Computed values

## rhombohedral La$_{6}$OsO$_{12}$ (space group R-3, No. 148)
r2SCAN shifted to the HSE06 gap results
index of refraction at 589 nm for light polarized perpendicular to the c-axis: 2.20
real part of the refractive index for E ∥ c at 589 nm: 2.14

## monoclinic RbAgCuBr$_{6}$ (space group Cm, No. 8)
r2SCAN+rVV10 shifted to the HSE06 gap results
index of refraction at 589 nm along a principal axis tilted 32° from a: 1.47
n(589 nm) at 21° from c: 2.67
n$_{b}$(589 nm): 1.79

## Zn3Si2P2Se4 (space group I-42d)
derived from HSE06, and from the study of doping limits (r2SCAN, against HSE06's band edges) results
energy difference between the n-type and p-type doping limits: 1.39 eV

## trigonal PtSn$_{2}$S$_{5}$Se (space group P3m1, No. 156)
r2SCAN+D3(BJ) results
lowest zone-center optical phonon frequency (negative if imaginary): 21.73 1/cm

## orthorhombic Y$_{3}$GaS$_{2}$ (space group Immm, No. 71)
DFT-r2SCAN results
S quadrupolar coupling magnitude: 0.340 MHz
highest NQR transition frequency for S: 0.173 MHz

## tetragonal SrAu$_{4}$ZnIn (space group I-4m2, No. 119)
DFT-r2SCAN results
ε$_{2}$ at 0.5 eV excluding the intraband (Drude) term: 52
ε$_{2}$ at 0.75 eV excluding the intraband (Drude) term: 68
ε$_{2}$ at 1 eV excluding the intraband (Drude) term: 40
ε$_{2}$ at 1.25 eV excluding the intraband (Drude) term: 32
ε$_{2}$ at 1.5 eV excluding the intraband (Drude) term: 26
ε$_{2}$ at 2 eV excluding the intraband (Drude) term: 20

## monoclinic Sc$_{8}$Ni$_{2}$Al (space group C2/m, No. 12)
DFT-r2SCAN results
largest local spin moment inside an integration sphere: 0.41 μB

## tetragonal ZnRuTaO$_{6}$ (space group P4$_{2}$nm, No. 102)
DFT-r2SCAN results
splitting between the top valence band and the next same-spin band: 0.01 eV

## trigonal LiAcPt$_{2}$Ge$_{2}$ (space group P-3m1, No. 164)
DFT-r2SCAN results
DOS at the Fermi level (SOC included): 0.54 per eV per atom

## Sb2Te2Se (space group R3m)
r2SCAN+rVV10 and r2SCAN results
Fröhlich coupling constant α for electrons: 0.254
polaronic binding energy of a conduction electron: 4.1 meV
electron polaron effective mass: 0.12 m0
Fröhlich electron-phonon coupling parameter for holes: 0.373
polaronic binding energy of a hole: 6.1 meV
hole polaron effective mass: 0.28 m0

## monoclinic TaRu$_{6}$Al$_{5}$ (space group C2/m, No. 12)
HSEsol results
DOS within ~0.4 eV of E$_{F}$: 0.473 states/eV per atom

## rhombohedral MgIn$_{12}$Sn$_{6}$ (space group R-3, No. 148)
DFT-r2SCAN results
first-neighbor distance r(In–In): 3.05 Å
d$_{NN}$(Mg–Sn): 3.07 Å

## tetragonal Zn$_{3}$BeS$_{4}$ (space group I-42m, No. 121)
r2SCAN+rVV10 results
bulk modulus B$_{0}$: 85 GPa

## tetragonal LaY$_{4}$Rh$_{5}$ (space group P4/mmm, No. 123)
DFT-r2SCAN results
CIELAB lightness: 72
a* (CIELAB colour): 8
color parameter b*: 5
C*$_{ab}$: 10

## cubic Cu$_{3}$Au (110) on top of hexagonal CrSb (0001)
r2SCAN+rVV10 results
work of separation W$_{sep}$: 2.85 J/m2
minimum distance across the interface d$_{min}$: 2.46 Å
work function difference (Cu$_{3}$Au minus CrSb): 0.97 eV

## monoclinic SnTe$_{5}$ (space group P2/m, No. 10)
r2SCAN+rVV10 results
mean net atomic charge of Sn from Bader analysis: 0.67 e
mean net atomic charge of Te from Bader analysis: -0.13 e

## tetragonal ZrMn$_{2}$Ga$_{5}$ (space group I4/mmm, No. 139)
DFT-r2SCAN results
mean net atomic charge of Zr from Bader analysis: 1.27 e
mean net atomic charge of Mn from Bader analysis: 0.31 e
mean net atomic charge of Ga from Bader analysis: -0.38 e

## tetragonal FeSb$_{2}$ (space group I4/mcm, No. 140)
DFT-r2SCAN results
EFG tensor eigenvalue V$_{zz}$ for Fe: -1.08 ×10²¹ V/m²
Fe-site field-gradient asymmetry parameter: 0.00
EFG tensor eigenvalue V$_{zz}$ for Sb: -8.84 ×10²¹ V/m²
Sb-site field-gradient asymmetry parameter: 0.15
Sb quadrupolar coupling magnitude: 116 MHz
highest NQR transition frequency for Sb: 34.7 MHz

## C5H6N4O3 (space group P21/c)
r2SCAN+rVV10 shifted to the HSE06 gap results
n$_{b}$(589 nm): 1.76
principal refractive index at 589 nm (axis nearly normal to the ab plane): 1.90
index of refraction at 589 nm along a principal axis tilted 9° from a: 1.93

## tetragonal Na$_{2}$MnSnSe$_{4}$ (space group I-4, No. 82), -1.2% uniaxial strain along [001]
DFT-PBEsol results
lattice parameter a: 6.856 Å
lattice parameter c: 9.527 Å
calculated density: 3.971 g/cm³
mean nearest-neighbor separation: 2.590 Å
distance from selenium to the closest atom in its first coordination shell: 2.464 Å
longest center-to-vertex distance in the Se coordination polyhedron: 2.993 Å

## tetragonal NaInGeTe$_{4}$ (space group I-4, No. 82)
r2SCAN+rVV10 results
mean Bader atomic volume of sodium: 11.2 Å3
mean Bader atomic volume of indium: 24.8 Å3
mean Bader atomic volume of germanium: 20.0 Å3
mean Bader atomic volume of tellurium: 47.0 Å3

## SnPb3C2Ge2 (space group Pmm2)
SOGGA results
DOS within ~0.2 eV of E$_{F}$: 0.275 states/eV per atom

## tetragonal BaAl$_{2}$ZrO$_{6}$ (space group P4/mmm, No. 123)
HSE06@PBE results
theoretical minimum direct band gap: 4.058 eV

## Cu2AuAlSe4 (space group I-42m)
DFT-r2SCAN results
Cu 3d projected DOS at the Fermi level (states/eV per Cu atom): 0.71
Au 5d projected DOS at the Fermi level (states/eV per Au atom): 0.69
Al 3p projected DOS at the Fermi level (states/eV per Al atom): 0.071
Se 4p projected DOS at the Fermi level (states/eV per Se atom): 0.91

## monoclinic AsOBr (space group C2, No. 5)
r2SCAN+rVV10 results
bulk modulus B$_{0}$: 14 GPa

## rhombohedral AgCrSe$_{2}$ (space group R-3m, No. 166)
DFT-r2SCAN results
ΔH$_{f}$: -0.55 eV per atom

## β-CeZnPO, at 600 K
DFT-r2SCAN results
median phonon mean free path for heat conduction: 30 nm
median velocity of the phonons responsible for heat conduction: 2.7 km s⁻¹
median lifetime of heat-carrying phonons: 11 ps

## tetragonal Cu$_{3}$AlS$_{4}$ (space group I-42m, No. 121)
MS-B86bl results
theoretical bandgap: 0.00 eV

## monoclinic K$_{2}$In$_{3}$Cl$_{8}$ (space group C2/m, No. 12)
r2SCAN+rVV10 results
ε′(633 nm): 3.8
ε″(633 nm): 0.03

## triclinic C$_{14}$H$_{18}$BrNO$_{3}$S (space group P-1, No. 2)
DFT-HSE06 results
theoretical minimum vertical gap between the valence and conduction bands: 5.03 eV
theoretical electronic band gap E$_{g}$ with SOC included: 5.03 eV

## anti-Ruddlesden-Popper Ca4Sb2O (space group I4/mmm), interstitial O
DFT-HSE06 results
remark: further charges may be stable
(0/2-) transition level above the valence band: 0.88 eV
(0/2-) transition level below the conduction band: 0.66 eV

## Sr2Au3Ga4Sb (space group P-4m2), 121Sb Mössbauer spectrum
DFT-r2SCAN results
isomer shift (IS) at the Sb site relative to InSb: -1.72 mm/s
Sb Mössbauer quadrupole coupling constant e²qQ: 9.62 mm/s
EFG tensor eigenvalue V$_{zz}$ for Sb: -21.9 ×10²¹ V/m²
Sb-site field-gradient asymmetry parameter: 0.00